DFT results

Task: estimate the r²SCAN result for Sr2Rh3IrGe4 (space group #115).
Answer: position of the reflectivity dip 530 nm and R at the reflectance dip 41 %

Q: What does r²SCAN+rVV10 give for RbVP2S7(001) (space group #5) (terminated by a half layer of Rb, with S beneath)?
A: The outward shift δz of outer Rb atoms with respect to mid-slab is -0.34 Å.

Task: estimate the r²SCAN+SOC result for Ta4AlB10 (space group #191).
Answer: N(E) within ~0.4 eV of E_F 0.244 states/eV per atom

Task: estimate the r²SCAN result for ScNiAl (space group #62).
Answer: ε_2^inter(0.5 eV) 58, ε_2^inter(0.75 eV) 44, ε_2^inter(1 eV) 42, ε_2^inter(1.25 eV) 36, ε_2^inter(1.5 eV) 27 and ε_2^inter(2 eV) 22

Task: estimate the r²SCAN+U+rVV10 result for MnVI6 (space group #12).
Answer: maximum ρλ over the transport axes 77.0 ×10⁻¹⁶ Ω m² and spin polarisation of the current 94 %

Q: What does r²SCAN+U give for FeInF5 (space group #71)?
A: The number of electrons in occupied 2p states per F atom is 5.6 and the occupied F 2p band center relative to the valence band maximum is -4.25 eV.

Task: estimate the r²SCAN result for the (100) surface of Sc2S (space group P4/nmm) (ending in half a plane of Sc2S over Sc2S).
Answer: outward shift δz of outer Sc atoms with respect to mid-slab -0.21 Å and outward shift δz of outer S atoms with respect to mid-slab 0.11 Å

Task: estimate the r²SCAN result for RbBaZrTaO6 (space group #63).
Answer: calculated direct band gap 2.59 eV

Q: What does r²SCAN give for La-123 (La-123)?
A: The energy width of the hyperbolic regime is 0.09 eV, the C* (CIE L*C*h) is 3, the lightness L* is 51, the redness (a*) is 2, the CIELAB b* is -2 and the lowest plasma energy E_p over electric-field directions is 0.51 eV.

Q: What does r²SCAN give for LaIrZnAl (space group R3m)?
A: The electric field gradient V_zz at La is -12.4 ×10²¹ V/m², the (V_xx − V_yy)/V_zz at the La site is 0.00, the magnitude of C_Q(La) is 62.0 MHz, the highest NQR transition frequency for La is 13.3 MHz, the electric field gradient V_zz at Zn is 6.10 ×10²¹ V/m² and the (V_xx − V_yy)/V_zz at the Zn site is 0.00.

Q: What does r²SCAN give for Ti4Ru5In (space group #123)?
A: The real permittivity ε′ at 633 nm is 22 and the dielectric loss factor ε″ at 633 nm wavelength is 35.

Q: What does r²SCAN give for MgIr2Cu (space group #12)?
A: The ω_p is 4.84 eV, the RMS Fermi velocity is 4.08 ×10⁵ m/s, the interconnect figure of merit ρλ is 10.8 ×10⁻¹⁶ Ω m², the lowest plasma frequency ω_p is 2.82 eV, the largest intraband plasma frequency is 6.30 eV and the best-axis ρλ is 7.43 ×10⁻¹⁶ Ω m².